[r2SCAN] Pd5GeAs [P4/mmm]: theoretical band gap = 0.0 eV
[r2SCAN+rVV10 with HSE06 band edges] Sr2BaAs2 [P-3m1], oxygen incorporated on the arsenic sublattice: zero phonon line (hole capture at charge 0) = 1.50 eV, relaxation energy (hole capture at charge 0) = 0.54 eV, mean phonon energy (hole capture at charge 0) = 22 meV, lower bound on the Huang Rhys factor (hole capture at charge 0) = 24.7, classical barrier to nonradiative capture (hole capture at charge 0) = 0.43 eV, emission peak if radiative (hole capture at charge 0) = 0.97 eV
[r2SCAN+U] Sr6Fe5O15 [P1]: mean Bader basin volume (Sr) = 16.6 Å³, mean Bader basin volume (Fe) = 7.3 Å³, mean Bader basin volume (O) = 14.0 Å³
[r2SCAN] MgHg2STe2 [Cm]: density = 6.301 g/cm³, mean distance to the nearest neighbour = 2.612 Å, lattice constant a = 14.75 Å, lattice constant b = 4.491 Å, lattice constant c = 6.242 Å, β of the conventional cell = 114.8 °
[r2SCAN] LaC8 [P6/mmm]: nearest neighbours (C–C) = 1.43 Å, nearest neighbours (La–C) = 2.77 Å
[r2SCAN+rVV10 shifted to the HSE06 gap] BiEr2K3Te6 [C2/m]: refractive index at 589 nm (perpendicular to the ab plane) = 2.80, refractive index at 589 nm (along b) = 3.17, refractive index at 589 nm (along a) = 3.17
[HSE06, Reuss's bound, as under hydrostatic pressure] calcite-type CdCO3: bulk modulus = 95 GPa; vs measured: bulk modulus = 97 GPa
[r2SCAN] InCu2BS4 [I-4]: largest longitudinal e = 0.28 C/m², largest longitudinal d = 3.0 pC/N, largest shear d = 5.6 pC/N, size of hydrostatic d = 0.0 pC/N, largest longitudinal g = 32.0 mV m/N, largest thickness coupling k2 = 0.6 %
[HSE03+SOC] TaNb2SiGe5 [C2], +2.4% biaxial strain in the (001) plane: theoretical band gap = 0.0 eV
[TASK] InSiAs [Imm2]: theoretical band gap = 1.3 eV
[r2SCAN] Ag4Se2S [C2/m]: mean Bader basin volume (Ag) = 19.1 Å³, mean Bader basin volume (Se) = 24.1 Å³, mean Bader basin volume (S) = 21.5 Å³
[r2SCAN] NiCuSn2 [Pmma]: states at the Fermi level per eV per atom of its element (Ni 3d) = 0.51, states at the Fermi level per eV per atom of its element (Cu 3d) = 0.11, states at the Fermi level per eV per atom of its element (Sn 5s) = 0.083, states at the Fermi level per eV per atom of its element (Sn 5p) = 0.38
[r2SCAN+rVV10] AgAlO2(10-10)/LaOF(100) interface: work of separation = 0.74 J/m², shortest distance across = 2.26 Å, interface dipole = 0.34 eV
[r2SCAN] SnAlCu2La [P4/nmm]: electrons per atom (filled shells, La 5d) = 2.3, band centre from the Fermi level (filled shells, La 5d) = -2.14 eV, electrons per atom (filled shells, La 4f) = 0.1, band centre from the Fermi level (filled shells, La 4f) = -1.68 eV, electrons per atom (filled shells, Cu 3d) = 9.7, band centre from the Fermi level (filled shells, Cu 3d) = -3.29 eV
[r2SCAN + SOC] CH5N5O6PbS [P-1]: valence spin splitting = 0.00 meV, valence spin splitting coefficient α = 0.00 eV Å, conduction spin splitting = 0.00 meV, conduction spin splitting coefficient α = 0.00 eV Å
[r2SCAN] Al2Ni3La [P6/mmm]: electrons per atom (filled shells, Al 3p) = 2.3, band centre from the Fermi level (filled shells, Al 3p) = -3.41 eV
[r2SCAN+rVV10] ordered CaTe0.8Se0.2 [Immm], at 600 K: lattice thermal conductivity within one 100 nm grain (a) = 2.2 W/(m K), lattice thermal conductivity within one 100 nm grain (b) = 2.6 W/(m K), lattice thermal conductivity within one 100 nm grain (c) = 1.7 W/(m K)
[r2SCAN] Sr2Ag2Zn3 [C2/m]: reflectance (450 nm) = 64 %, reflectance (550 nm) = 67 %, reflectance (633 nm) = 71 %, reflectance (650 nm) = 72 %
[r2SCAN] Fe5Al [C2/m], spins ferromagnetic (remark: doubtful): formation energy = -0.1 eV per atom
[r2SCAN+rVV10] BaTeSe2 [Pm]: density = 5.60 g/cm³
[r2SCAN] BiSrBa2O6 [P-31c]: sizes of spin moments (with spin-orbit coupling, O) = 0.16 μB, net spin moment (with spin-orbit coupling) = 1.00 μB per formula unit
[PET-OMAD-S (machine-learned potential)] Pt2Ti2GeC [R3m]: lowest optical phonon at the zone centre (negative if imaginary) = 40.70 cm⁻¹
[r2SCAN+U shifted to the HSE06 gap] VYF5 [C2/c]: refractive index at 589 nm (along b) = 1.48, refractive index at 589 nm (along c) = 1.49, refractive index at 589 nm (perpendicular to the bc plane) = 1.53
[r2SCAN shifted to the HSE06 gap + SOC] Zn3BeTe4 [I-42m]: theoretical onset above band gap = 0.11 eV, onset of direct absorption at 10 per μm = 3.38 eV, direct absorption at 589 nm = 0.00 per μm, efficiency of an ideal solar cell 0.5 μm thick by direct absorption = 9.6 %
[r2SCAN] Ni12Nd2P7 [P-6]: states at the Fermi level per eV per atom of its element (Nd 5d) = 0.41, states at the Fermi level per eV per atom of its element (Ni 3d) = 0.51, states at the Fermi level per eV per atom of its element (P 3p) = 0.26
[r2SCAN] Cu4Au3Al [P4/mmm]: colour CIELAB (L*) = 88, colour CIELAB (a*) = 0.00, colour CIELAB (b*) = 10, colour CIELAB (C*) = 10
[PET-OMat-S (machine-learned potential)] Cu2GeSSe2 [Cmc21]: formation energy = -0.3 eV per atom
[PBEsol+DMFT at 600 K] V2Nb3N6 [P63/mcm], double counting: following, bands: pbesol, kelvin: 600: magnetic ions' share of the states at the poorer edge of the gap by DMFT, taken as 0 if there is no gap or a wide band sets it = 0.00 %
[HSE06] NiZrSi2 [Pmn21]: theoretical band gap = 0.0 eV
[r2SCAN] CoLaP [I41md] (remark: doubtful: a missing or small moment may come from starting with too little spin, or none): density of states within about 0.2 eV of the Fermi level = 0.989 states/eV per atom
[r2SCAN] Sc6Se2S [P21/c]: elastic constant (C11) = 120 GPa, elastic constant (C12) = 51.3 GPa, elastic constant (C13) = 39.0 GPa, elastic constant (C22) = 150 GPa, elastic constant (C23) = 55.1 GPa, elastic constant (C33) = 138 GPa
[r2SCAN+rVV10] Sr8BaAs6 [R-3] (remark: has imaginary modes; without LO-TO splitting): highest zone-center phonon = 166 cm⁻¹